formula, symmetry, method, energy above the hull (EAH) [meV atom⁻¹], E_coh per atom [eV atom⁻¹], theoretical density [g cm⁻³], SOC-corrected formation energy [eV atom⁻¹], observed
PaF₄, P4̄2₁c, r2SCAN meta-GGA, 7, 6.11, 7.39, -4.129, "PaF4 (monoclinic, ZrF4 type, C2/c): density 6.36 g/cm³"